First-principles data

PtS [P42/mmc] | HSE06 with spin–orbit coupling | Seebeck coefficient S of the undoped material at 900 K -365 uV/K
cesium copper zirconium selenide CsCuZrSe₃ [Cmcm] | r²SCAN with spin–orbit coupling (remark: The undoped crystal's own electrons and holes change the coefficient by 10 μV/K or more up to 10¹⁹ per cm³ at 600 K and up to 10¹⁹ at 900 K, and the second set's often at heavier doping and lower temperature too. Those values hang on the gap, and on giving electrons and holes the same relaxation time. r2SCAN usually makes a gap too narrow. HSE06 gives these bands a gap of 0.95 eV) | Seebeck coefficient S of the undoped material at 300 K 149 uV/K | Seebeck coefficient S of the undoped material at 600 K 38 uV/K
cesium gold germanide Cs₃AuGe₄ [Pmmn] | HSE06 with spin–orbit coupling | Seebeck coefficient S_a of the undoped material at 600 K -548 uV/K | Seebeck coefficient S_a of the undoped material at 900 K -482 uV/K | intrinsic Seebeck coefficient along the b axis at 600 K -1128 uV/K | intrinsic Seebeck coefficient along the b axis at 900 K -770 uV/K | Seebeck coefficient S_c of the undoped material at 600 K 349 uV/K | Seebeck coefficient S_c of the undoped material at 900 K 288 uV/K
In₃AsSe₃ [Cm] | r²SCAN with spin–orbit coupling (remark: The undoped crystal's own electrons and holes change the coefficient by 10 μV/K or more up to 10¹⁸ per cm³ at 600 K and up to 10¹⁹ at 900 K, and the second set's often at heavier doping and lower temperature too. Those values, of which some even have their sign reversed, hang on the gap, and on giving electrons and holes the same relaxation time. r2SCAN usually makes a gap too narrow. HSE06 gives these bands a gap of 0.91 eV) | Seebeck coefficient S of the undoped material at 300 K -559 uV/K | Seebeck coefficient S of the undoped material at 600 K -273 uV/K | Seebeck coefficient S of the undoped material at 900 K -190 uV/K
orthorhombic antiperovskite Ca₃GeO [Pnma] | HSE06 with spin–orbit coupling | Seebeck coefficient S of the undoped material at 900 K 21 uV/K
β-SnSe | HSE06 with spin–orbit coupling | Seebeck coefficient S_c of the undoped material at 300 K 756 uV/K | Seebeck coefficient S_c of the undoped material at 600 K 470 uV/K | Seebeck coefficient S_c of the undoped material at 900 K 360 uV/K
AgAuGa2Te4 [I-4] | r²SCAN with spin–orbit coupling (remark: The undoped crystal's own electrons and holes change the coefficient by 10 μV/K or more up to 10¹⁸ per cm³ at 300 K, up to 10¹⁹ at 600 K and up to 10¹⁹ at 900 K, and the second set's often at heavier doping and lower temperature too. Those values, of which some even have their sign reversed, hang on the gap, and on giving electrons and holes the same relaxation time. r2SCAN usually makes a gap too narrow. HSE06 gives these bands a gap of 0.58 eV) | Seebeck coefficient S of the undoped material at 300 K -199 uV/K | Seebeck coefficient S of the undoped material at 600 K -119 uV/K | Seebeck coefficient S of the undoped material at 900 K -91 uV/K
half-Heusler LaPdBi | HSE06 with spin–orbit coupling | Seebeck coefficient S of the undoped material at 300 K 117 uV/K | Seebeck coefficient S of the undoped material at 600 K 24 uV/K | Seebeck coefficient S of the undoped material at 900 K -8 uV/K
Ag₂HgGeTe₂S₂ [Fmm2] | r²SCAN with spin–orbit coupling (remark: The undoped crystal's own electrons and holes change the coefficient by 10 μV/K or more up to 10¹⁹ per cm³ at 300 K, up to 10²⁰ at 600 K and up to 10²⁰ at 900 K, and the second set's often at heavier doping and lower temperature too. Those values, of which some even have their sign reversed, hang on the overlap, and on giving electrons and holes the same relaxation time. r2SCAN can close a real gap. HSE06 gives these bands a gap of 0.43 eV) | Seebeck coefficient S_a of the undoped material at 300 K 64 uV/K | Seebeck coefficient S_a of the undoped material at 600 K 85 uV/K | Seebeck coefficient S_a of the undoped material at 900 K 77 uV/K | intrinsic Seebeck coefficient along the b axis at 300 K -85 uV/K | intrinsic Seebeck coefficient along the b axis at 600 K -131 uV/K | intrinsic Seebeck coefficient along the b axis at 900 K -158 uV/K
tin selenide Sn₅Se₇ [C2/m] | r²SCAN with spin–orbit coupling (remark: The undoped crystal's own electrons and holes change the coefficient by 10 μV/K or more up to 10²⁰ per cm³ at 300 K, up to 10²¹ at 600 K and up to 10²¹ at 900 K, and the second set's often at heavier doping and lower temperature too. Those values, of which some even have their sign reversed, hang on the overlap, and on giving electrons and holes the same relaxation time. r2SCAN can close a real gap. HSE06 gives these bands no gap) | intrinsic Seebeck coefficient along the direction of highest electrical conductivity at 300 K 4 uV/K | intrinsic Seebeck coefficient along the direction of highest electrical conductivity at 600 K 20 uV/K | intrinsic Seebeck coefficient along the direction of highest electrical conductivity at 900 K 27 uV/K
Ge3Te2Se [P-3m1] | HSE06 with spin–orbit coupling | Seebeck coefficient S_a of the undoped material at 600 K 145 uV/K | Seebeck coefficient S_c of the undoped material at 900 K 115 uV/K
CdGa4Sb4Se [R3m] | r²SCAN with spin–orbit coupling (remark: The undoped crystal's own electrons and holes change the coefficient by 10 μV/K or more up to 10¹⁸ per cm³ at 600 K and up to 10¹⁹ at 900 K, and the second set's often at heavier doping and lower temperature too. Those values, of which some even have their sign reversed, hang on the gap, and on giving electrons and holes the same relaxation time. r2SCAN usually makes a gap too narrow. HSE06 gives these bands a gap of 0.60 eV) | Seebeck coefficient S_a of the undoped material at 300 K -185 uV/K | Seebeck coefficient S_a of the undoped material at 600 K -134 uV/K | Seebeck coefficient S_a of the undoped material at 900 K -149 uV/K | Seebeck coefficient S_c of the undoped material at 300 K -511 uV/K | Seebeck coefficient S_c of the undoped material at 600 K -294 uV/K | Seebeck coefficient S_c of the undoped material at 900 K -280 uV/K
FePSe [P2₁/c] | r²SCAN with spin–orbit coupling (remark: The undoped crystal's own electrons and holes change the coefficient by 10 μV/K or more up to 10¹⁹ per cm³ at 900 K, and the second set's often at heavier doping and lower temperature too. Those values, of which some even have their sign reversed, hang on the gap, and on giving electrons and holes the same relaxation time. r2SCAN usually makes a gap too narrow) | Seebeck coefficient S of the undoped material at 600 K -301 uV/K | Seebeck coefficient S of the undoped material at 900 K -271 uV/K
GeIrTe [P2₁/c] | r²SCAN with spin–orbit coupling (remark: The undoped crystal's own electrons and holes change the coefficient by 10 μV/K or more up to 10¹⁸ per cm³ at 900 K, and the second set's often at heavier doping and lower temperature too. Those values hang on the gap, and on giving electrons and holes the same relaxation time. r2SCAN usually makes a gap too narrow. HSE06 gives these bands a gap of 1.32 eV) | Seebeck coefficient S of the undoped material at 600 K 189 uV/K | Seebeck coefficient S of the undoped material at 900 K 135 uV/K
potassium nickel arsenide K₂NiAs₂ [Cmcm] | HSE06 with spin–orbit coupling | Seebeck coefficient S of the undoped material at 900 K -652 uV/K
Ag2InGaTe2Se2 [C2] | r²SCAN with spin–orbit coupling (remark: The undoped crystal's own electrons and holes change the coefficient by 10 μV/K or more up to 10¹⁸ per cm³ at 600 K and up to 10¹⁹ at 900 K, and the second set's often at heavier doping and lower temperature too. Those values, of which some even have their sign reversed, hang on the gap, and on giving electrons and holes the same relaxation time. r2SCAN usually makes a gap too narrow. HSE06 gives these bands a gap of 0.99 eV) | intrinsic Seebeck coefficient along the direction of highest electrical conductivity at 300 K -702 uV/K | intrinsic Seebeck coefficient along the direction of highest electrical conductivity at 600 K -362 uV/K | intrinsic Seebeck coefficient along the direction of highest electrical conductivity at 900 K -247 uV/K | zero-doping Seebeck coefficient at 300 K in the second most conductive principal direction -694 uV/K | zero-doping Seebeck coefficient at 600 K in the second most conductive principal direction -355 uV/K | zero-doping Seebeck coefficient at 900 K in the second most conductive principal direction -242 uV/K
AsTeS2 [P1] | HSE06 with spin–orbit coupling | Seebeck coefficient S of the undoped material at 900 K -314 uV/K
Sc2SeS2 [Immm] | r²SCAN with spin–orbit coupling | Seebeck coefficient S of the undoped material at 900 K -39 uV/K
tetragonal ZrOS [P4/nmm] | r²SCAN with spin–orbit coupling | Seebeck coefficient S_a of the undoped material at 600 K -226 uV/K | Seebeck coefficient S_a of the undoped material at 900 K -162 uV/K | Seebeck coefficient S_c of the undoped material at 600 K -161 uV/K | Seebeck coefficient S_c of the undoped material at 900 K -130 uV/K
Bi₂SeS₂ [Immm] | HSE06 with spin–orbit coupling | Seebeck coefficient S_c of the undoped material at 300 K -146 uV/K | Seebeck coefficient S_c of the undoped material at 600 K -200 uV/K | Seebeck coefficient S_c of the undoped material at 900 K -222 uV/K
platinum sulfide PtS₂ [R3̄m] | r²SCAN with spin–orbit coupling (remark: The undoped crystal's own electrons and holes change the coefficient by 10 μV/K or more up to 10¹⁸ per cm³ at 900 K, and the second set's often at heavier doping and lower temperature too. Those values hang on the gap, and on giving electrons and holes the same relaxation time. r2SCAN usually makes a gap too narrow. HSE06 gives these bands a gap of 2.11 eV) | Seebeck coefficient S of the undoped material at 900 K -475 uV/K
Cu₂HgSiS₄ [I4̄2m] | r²SCAN with spin–orbit coupling (remark: The undoped crystal's own electrons and holes change the coefficient by 10 μV/K or more up to 10¹⁸ per cm³ at 600 K and up to 10¹⁹ at 900 K, and the second set's often at heavier doping and lower temperature too. Those values, of which some even have their sign reversed, hang on the gap, and on giving electrons and holes the same relaxation time. r2SCAN usually makes a gap too narrow. HSE06 gives these bands a gap of 1.56 eV) | Seebeck coefficient S_a of the undoped material at 600 K -395 uV/K | Seebeck coefficient S_a of the undoped material at 900 K -277 uV/K | Seebeck coefficient S_c of the undoped material at 600 K -326 uV/K | Seebeck coefficient S_c of the undoped material at 900 K -204 uV/K
Zr-Fe-Pd-Bi compound Zr₂FePdBi₂ [I4̄2d] | r²SCAN with spin–orbit coupling (remark: The undoped crystal's own electrons and holes change the coefficient by 10 μV/K or more up to 10¹⁸ per cm³ at 600 K and up to 10¹⁹ at 900 K, and the second set's often at heavier doping and lower temperature too. Those values, of which some even have their sign reversed, hang on the gap, and on giving electrons and holes the same relaxation time. HSE06 gives these bands a gap of 1.00 eV) | Seebeck coefficient S_a of the undoped material at 600 K -32 uV/K | Seebeck coefficient S_a of the undoped material at 900 K -25 uV/K | Seebeck coefficient S_c of the undoped material at 600 K -556 uV/K | Seebeck coefficient S_c of the undoped material at 900 K -384 uV/K
SrYAgSeS2 [Cmcm] | r²SCAN with spin–orbit coupling | Seebeck coefficient S_a of the undoped material at 900 K -375 uV/K | intrinsic Seebeck coefficient along the b axis at 900 K -775 uV/K | Seebeck coefficient S_c of the undoped material at 900 K 418 uV/K
Sb₂TeS₂ [R3m] | HSE06 with spin–orbit coupling | Seebeck coefficient S_c of the undoped material at 600 K 359 uV/K | Seebeck coefficient S_c of the undoped material at 900 K 319 uV/K
strontium gallium telluride SrGa₂Te₄ [Cccm] | HSE06 with spin–orbit coupling | Seebeck coefficient S_a of the undoped material at 600 K -61 uV/K | Seebeck coefficient S_a of the undoped material at 900 K -106 uV/K | intrinsic Seebeck coefficient along the b axis at 600 K -446 uV/K | intrinsic Seebeck coefficient along the b axis at 900 K -308 uV/K | Seebeck coefficient S_c of the undoped material at 600 K -563 uV/K | Seebeck coefficient S_c of the undoped material at 900 K -387 uV/K
copper aluminum telluride CuAlTe₂ [Pm] | r²SCAN with spin–orbit coupling (remark: The undoped crystal's own electrons and holes change the coefficient by 10 μV/K or more up to 10¹⁸ per cm³ at 900 K, and the second set's often at heavier doping and lower temperature too. Those values hang on the gap, and on giving electrons and holes the same relaxation time. r2SCAN usually makes a gap too narrow. HSE06 gives these bands a gap of 1.30 eV) | intrinsic Seebeck coefficient along the direction of highest electrical conductivity at 600 K 209 uV/K | intrinsic Seebeck coefficient along the direction of highest electrical conductivity at 900 K 68 uV/K | zero-doping Seebeck coefficient at 600 K in the second most conductive principal direction -466 uV/K | zero-doping Seebeck coefficient at 900 K in the second most conductive principal direction -318 uV/K | thermopower S at 600 K (undoped, direction of third-highest electrical conductivity) -182 uV/K | thermopower S at 900 K (undoped, direction of third-highest electrical conductivity) -167 uV/K
Sc2GeTe4 [C2/m] | r²SCAN with spin–orbit coupling (remark: The undoped crystal's own electrons and holes change the coefficient by 10 μV/K or more up to 10¹⁹ per cm³ at 600 K and up to 10²⁰ at 900 K, and the second set's often at heavier doping and lower temperature too. Those values, of which some even have their sign reversed, hang on the gap, and on giving electrons and holes the same relaxation time. r2SCAN usually makes a gap too narrow. HSE06 gives these bands a gap of 0.66 eV) | intrinsic Seebeck coefficient along the direction of highest electrical conductivity at 600 K 32 uV/K | intrinsic Seebeck coefficient along the direction of highest electrical conductivity at 900 K 42 uV/K | zero-doping Seebeck coefficient at 300 K in the second most conductive principal direction -304 uV/K | zero-doping Seebeck coefficient at 600 K in the second most conductive principal direction -107 uV/K | zero-doping Seebeck coefficient at 900 K in the second most conductive principal direction -41 uV/K
AuTeI [P2₁/c] | HSE06 with spin–orbit coupling | Seebeck coefficient S of the undoped material at 600 K -33 uV/K | Seebeck coefficient S of the undoped material at 900 K -48 uV/K
As₂S₅ [C2/c] | r²SCAN with spin–orbit coupling | Seebeck coefficient S of the undoped material at 900 K -82 uV/K
Ca₃Ge₂As₄ [P2₁/c] | r²SCAN with spin–orbit coupling (remark: The undoped crystal's own electrons and holes change the coefficient by 10 μV/K or more up to 10¹⁸ per cm³ at 900 K, and the second set's often at heavier doping and lower temperature too. Those values hang on the gap, and on giving electrons and holes the same relaxation time. r2SCAN usually makes a gap too narrow. In the DFT code and without spin-orbit coupling, HSE06 gives these bands a gap of 1.22 eV) | Seebeck coefficient S of the undoped material at 600 K -102 uV/K | Seebeck coefficient S of the undoped material at 900 K -140 uV/K
ThNiSn [F-43m] | HSE06 with spin–orbit coupling | Seebeck coefficient S of the undoped material at 300 K -6 uV/K | Seebeck coefficient S of the undoped material at 600 K -21 uV/K | Seebeck coefficient S of the undoped material at 900 K -28 uV/K